DFT results

Q: What does r²SCAN+U give for iron gold oxide (FeAu3O6) (C2/m, no. 12)?
A: The mean on site force constant (Fe) is 219 N/m, the mean on site force constant (Au) is 465 N/m and the mean on site force constant (O) is 254 N/m.

Q: What does r2SCAN give for yttrium manganese scandium sulfide (Y2MnScS6) (P2_1/c, no. 14)?
A: The mean on site force constant (Y) is 112 N/m, the mean on site force constant (Mn) is 135 N/m, the mean on site force constant (Sc) is 141 N/m and the mean on site force constant (S) is 113 N/m.

Task: estimate the r²SCAN+rVV10 result for InK6Te4Cl (P6_3mc, no. 186).
Answer: mean on site force constant (K) 26 N/m, mean on site force constant (In) 127 N/m, mean on site force constant (Te) 63 N/m and mean on site force constant (Cl) 35 N/m

Q: What does r2SCAN give for YAlS3 (Pnma)?
A: The mean on site force constant (Y) is 128 N/m, the mean on site force constant (Al) is 118 N/m and the mean on site force constant (S) is 127 N/m.

Task: estimate the r²SCAN+U result for Sr3Fe3NbSi2O14 (P321).
Answer: mean on site force constant (Sr) 104 N/m, mean on site force constant (Fe) 329 N/m, mean on site force constant (Nb) 439 N/m, mean on site force constant (Si) 715 N/m and mean on site force constant (O) 249 N/m

Task: estimate the r2SCAN result for Rh2Se3O9 (P6_3/m, no. 176).
Answer: mean on site force constant (Rh) 481 N/m, mean on site force constant (Se) 509 N/m and mean on site force constant (O) 243 N/m

Task: estimate the r2SCAN result for Ba3Ti2O7 (Fmm2).
Answer: mean on site force constant (Ba) 125 N/m, mean on site force constant (Ti) 316 N/m and mean on site force constant (O) 152 N/m

Task: estimate the r²SCAN+U result for strontium cobalt iridium oxide (SrCoIrO6) (P312, no. 149).
Answer: mean on site force constant (Sr) 85 N/m, mean on site force constant (Co) 443 N/m, mean on site force constant (Ir) 694 N/m and mean on site force constant (O) 217 N/m

Q: What does r2SCAN give for CaP4O11 (P2_1/c, no. 14)?
A: The mean on site force constant (Ca) is 144 N/m, the mean on site force constant (P) is 1046 N/m and the mean on site force constant (O) is 409 N/m.

Q: What does r²SCAN+rVV10 give for strontium selenite (SrSeO3) (P2_1/c, no. 14)?
A: The mean on site force constant (Sr) is 100 N/m, the mean on site force constant (Se) is 568 N/m and the mean on site force constant (O) is 211 N/m.

Task: estimate the r2SCAN result for TlAs2O6 (P-31m).
Answer: mean on site force constant (Tl) 104 N/m, mean on site force constant (As) 569 N/m and mean on site force constant (O) 271 N/m

Task: estimate the r2SCAN result for Ca2NBr (R-3m).
Answer: mean on site force constant (Ca) 111 N/m, mean on site force constant (N) 112 N/m and mean on site force constant (Br) 59 N/m

Q: What does r2SCAN give for ZnAg2GeS4 (Pmn2_1, no. 31)?
A: The mean on site force constant (Ag) is 48 N/m, the mean on site force constant (Zn) is 98 N/m, the mean on site force constant (Ge) is 244 N/m and the mean on site force constant (S) is 143 N/m.

Q: What does r2SCAN give for strontium osmium phosphide (SrOs2P2) (I4/mmm, no. 139)?
A: The mean on site force constant (Sr) is 55 N/m, the mean on site force constant (Os) is 290 N/m and the mean on site force constant (P) is 225 N/m.

Q: What does r²SCAN+rVV10 give for ordered ZnTe0.5Se0.5 (Cm, no. 8)?
A: The mean on site force constant (Zn) is 95 N/m, the mean on site force constant (Te) is 136 N/m and the mean on site force constant (Se) is 132 N/m.

Q: What does r²SCAN+rVV10 give for the Cs-Rb-Bi compound CsRb2Bi (Fm-3m, no. 225)?
A: The mean on site force constant (Cs) is 15 N/m, the mean on site force constant (Rb) is 24 N/m and the mean on site force constant (Bi) is 31 N/m.

Task: estimate the r2SCAN result for zirconium copper silicide (Zr3Cu4Si6) (I4/mmm, no. 139).
Answer: mean on site force constant (Zr) 185 N/m, mean on site force constant (Cu) 131 N/m and mean on site force constant (Si) 163 N/m

Task: estimate the r2SCAN result for Hf2N2Se (P6_3/mmc, no. 194).
Answer: mean on site force constant (Hf) 295 N/m, mean on site force constant (N) 259 N/m and mean on site force constant (Se) 134 N/m

Task: estimate the r²SCAN+U result for Fe3O16P2 (C2/m, no. 12).
Answer: mean on site force constant (Fe) 205 N/m, mean on site force constant (P) 917 N/m and mean on site force constant (O) 304 N/m

Q: What does r²SCAN+rVV10 give for rhombohedral antimony triiodide?
A: The mean on site force constant (Sb) is 85 N/m and the mean on site force constant (I) is 47 N/m.

Q: What does r2SCAN give for cesium protactinium fluoride (CsPaF6) (R-3, no. 148)?
A: The mean on site force constant (Cs) is 31 N/m, the mean on site force constant (Pa) is 602 N/m and the mean on site force constant (F) is 103 N/m.

Q: What does r2SCAN give for AgInCr4Se8 (F-43m)?
A: The mean on site force constant (Ag) is 64 N/m, the mean on site force constant (In) is 132 N/m, the mean on site force constant (Cr) is 163 N/m and the mean on site force constant (Se) is 132 N/m.

Task: estimate the r²SCAN+U result for rhombohedral cobalt hexafluorozirconate.
Answer: mean on site force constant (Co) 207 N/m, mean on site force constant (Zr) 470 N/m and mean on site force constant (F) 123 N/m

Task: estimate the r²SCAN+U result for MnGa2O4 (Fd-3m).
Answer: mean on site force constant (Mn) 182 N/m, mean on site force constant (Ga) 273 N/m and mean on site force constant (O) 220 N/m

Task: estimate the r2SCAN result for GaNaGe2O6 pyroxene.
Answer: mean on site force constant (Na) 52 N/m, mean on site force constant (Ga) 253 N/m, mean on site force constant (Ge) 598 N/m and mean on site force constant (O) 278 N/m

Task: estimate the r2SCAN result for RbNaTiO3 (C2/c).
Answer: mean on site force constant (Rb) 45 N/m, mean on site force constant (Na) 70 N/m, mean on site force constant (Ti) 482 N/m and mean on site force constant (O) 194 N/m

Q: What does r²SCAN+rVV10 give for C10H16CdN6NiO2 (C2/c, no. 15)?
A: The mean on site force constant (Cd) is 119 N/m, the mean on site force constant (Ni) is 415 N/m, the mean on site force constant (C) is 785 N/m, the mean on site force constant (O) is 465 N/m, the mean on site force constant (N) is 685 N/m and the mean on site force constant (H) is 236 N/m.

Task: estimate the r2SCAN result for KSr4B3O9 (Ama2, no. 40).
Answer: mean on site force constant (K) 39 N/m, mean on site force constant (Sr) 136 N/m, mean on site force constant (B) 600 N/m and mean on site force constant (O) 282 N/m

Task: estimate the r²SCAN+U result for MgMn2O4 (I41/a).
Answer: mean on site force constant (Mg) 179 N/m, mean on site force constant (Mn) 323 N/m and mean on site force constant (O) 206 N/m

Q: What does r2SCAN give for rubidium yttrium copper sulfide (RbY2CuS4) (Cmcm, no. 63)?
A: The mean on site force constant (Rb) is 44 N/m, the mean on site force constant (Y) is 127 N/m, the mean on site force constant (Cu) is 63 N/m and the mean on site force constant (S) is 111 N/m.

Task: estimate the r2SCAN result for ZnBe2S3 (Fdd2).
Answer: mean on site force constant (Zn) 131 N/m, mean on site force constant (Be) 134 N/m and mean on site force constant (S) 183 N/m

Task: estimate the r2SCAN result for Eu(SCN)2 (C2/c).
Answer: mean on site force constant (Eu) 81 N/m, mean on site force constant (C) 740 N/m, mean on site force constant (N) 565 N/m and mean on site force constant (S) 228 N/m